First-principles data

With r2SCAN+rVV10, we obtain for CeK$_{2}$I$_{6}$ in R$\bar{3}$, #148 an electric field gradient V$_{zz}$ at I of 9.87 ×10²¹ V/m², an iodine electric field gradient (EFG) asymmetry parameter of 0.18, an I quadrupolar coupling constant C$_{Q}$ (absolute value) of 164 MHz and a highest I NQR frequency of 48.9 MHz.

Calculations on MgZrCl6 in P-31c with r2SCAN+rVV10 yield an electric field gradient V$_{zz}$ at Mg of 0.00 ×10²¹ V/m², an electric field gradient V$_{zz}$ at Zr of 0.67 ×10²¹ V/m², a zirconium electric field gradient (EFG) asymmetry parameter of 0.00, a Zr quadrupolar coupling constant C$_{Q}$ (absolute value) of 2.85 MHz, a highest Zr NQR frequency of 0.855 MHz and an electric field gradient V$_{zz}$ at Cl of -5.10 ×10²¹ V/m².

With DFT (r2SCAN), we obtain for Ga$_{4}$HfSc in Immm, #71 an electric field gradient V$_{zz}$ at Sc of -2.82 ×10²¹ V/m², a scandium electric field gradient (EFG) asymmetry parameter of 0.45, a Sc quadrupolar coupling constant C$_{Q}$ (absolute value) of 15.0 MHz, a highest Sc NQR frequency of 3.14 MHz, an electric field gradient V$_{zz}$ at Hf of -13.4 ×10²¹ V/m² and a hafnium electric field gradient (EFG) asymmetry parameter of 0.42.

With DFT (r2SCAN), we obtain for Ni4Rh2Cu3 in C2/m an electric field gradient V$_{zz}$ at Rh of -2.08 ×10²¹ V/m² and a rhodium electric field gradient (EFG) asymmetry parameter of 0.44.

With r2SCAN+rVV10, we obtain for RbPb2LaCl8 in Pmmm an electric field gradient V$_{zz}$ at Rb of 1.53 ×10²¹ V/m², a rubidium electric field gradient (EFG) asymmetry parameter of 0.02, a Rb quadrupolar coupling constant C$_{Q}$ (absolute value) of 4.94 MHz, a highest Rb NQR frequency of 2.47 MHz, an electric field gradient V$_{zz}$ at Pb of -8.92 ×10²¹ V/m² and a lead electric field gradient (EFG) asymmetry parameter of 0.78.

Calculations on Bi$_{2}$InKFr$_{2}$ in Ibam, #72 with r2SCAN+rVV10 yield an electric field gradient V$_{zz}$ at In of 1.12 ×10²¹ V/m², an indium electric field gradient (EFG) asymmetry parameter of 0.56, an In quadrupolar coupling constant C$_{Q}$ (absolute value) of 20.8 MHz, a highest In NQR frequency of 3.38 MHz, an electric field gradient V$_{zz}$ at Bi of -59.5 ×10²¹ V/m² and a bismuth electric field gradient (EFG) asymmetry parameter of 0.10.

With DFT (r2SCAN), we obtain for HgIr(PO4)2 in C2/m an electric field gradient V$_{zz}$ at P of -0.89 ×10²¹ V/m².

With r2SCAN+U, we obtain for Mo$_{2}$MgAg$_{4}$Te$_{8}$O$_{24}$ in P1, #1 an electric field gradient V$_{zz}$ at Mg of 0.70 ×10²¹ V/m², a magnesium electric field gradient (EFG) asymmetry parameter of 0.71, a Mg quadrupolar coupling constant C$_{Q}$ (absolute value) of 3.39 MHz and a highest Mg NQR frequency of 0.940 MHz.

With r2SCAN+rVV10, we obtain for lanthanum antimonide in P4/mmm, #123 an electric field gradient V$_{zz}$ at La of 8.82 ×10²¹ V/m², a lanthanum electric field gradient (EFG) asymmetry parameter of 0.00, a La quadrupolar coupling constant C$_{Q}$ (absolute value) of 43.9 MHz, a highest La NQR frequency of 9.42 MHz, an electric field gradient V$_{zz}$ at Sb of 26.9 ×10²¹ V/m² and an antimony electric field gradient (EFG) asymmetry parameter of 0.00.

With DFT (r2SCAN), we obtain for ZrMo2O8 in Pmn21 an electric field gradient V$_{zz}$ at Zr of 1.09 ×10²¹ V/m², a zirconium electric field gradient (EFG) asymmetry parameter of 0.12, a Zr quadrupolar coupling constant C$_{Q}$ (absolute value) of 4.63 MHz and a highest Zr NQR frequency of 1.38 MHz.

With r2SCAN+U, we obtain for Zr$_{2}$CuNaF$_{11}$ in P$\bar{1}$, #2 an electric field gradient V$_{zz}$ at Na of 1.42 ×10²¹ V/m², a sodium electric field gradient (EFG) asymmetry parameter of 0.38, a Na quadrupolar coupling constant C$_{Q}$ (absolute value) of 3.57 MHz, a highest Na NQR frequency of 1.83 MHz, an electric field gradient V$_{zz}$ at Cu of -25.3 ×10²¹ V/m² and a copper electric field gradient (EFG) asymmetry parameter of 0.35.

With DFT (r2SCAN), we obtain for Rh$_{2}$BaGeP in I4mm, #107 an electric field gradient V$_{zz}$ at Ba of -10.1 ×10²¹ V/m², a barium electric field gradient (EFG) asymmetry parameter of 0.00, a Ba quadrupolar coupling constant C$_{Q}$ (absolute value) of 57.5 MHz, a highest Ba NQR frequency of 28.8 MHz, an electric field gradient V$_{zz}$ at Rh of 1.74 ×10²¹ V/m² and a rhodium electric field gradient (EFG) asymmetry parameter of 0.47.

With DFT (r2SCAN), we obtain for Zn$_{11}$PtSr in C2/m, #12 an electric field gradient V$_{zz}$ at Sr of -3.41 ×10²¹ V/m², a strontium electric field gradient (EFG) asymmetry parameter of 0.75, a Sr quadrupolar coupling constant C$_{Q}$ (absolute value) of 25.2 MHz and a highest Sr NQR frequency of 3.99 MHz.

With DFT (r2SCAN), we obtain for GaZn$_{3}$Rh in P2$_{1}$3, #198 an electric field gradient V$_{zz}$ at Ga of 8.61 ×10²¹ V/m², a gallium electric field gradient (EFG) asymmetry parameter of 0.00, a Ga quadrupolar coupling constant C$_{Q}$ (absolute value) of 35.6 MHz and a highest Ga NQR frequency of 17.8 MHz.

With DFT (r2SCAN), we obtain for Ir$_{5}$RhMo$_{2}$ in Amm2, #38 an electric field gradient V$_{zz}$ at Rh of -1.24 ×10²¹ V/m².

With r2SCAN+rVV10, we obtain for RuOBrCl in Imm2, #44 an electric field gradient V$_{zz}$ at Ru of -8.83 ×10²¹ V/m², a ruthenium electric field gradient (EFG) asymmetry parameter of 0.20, a Ru quadrupolar coupling constant C$_{Q}$ (absolute value) of 98.2 MHz, a highest Ru NQR frequency of 29.2 MHz, an electric field gradient V$_{zz}$ at O of 2.99 ×10²¹ V/m² and an oxygen electric field gradient (EFG) asymmetry parameter of 0.05.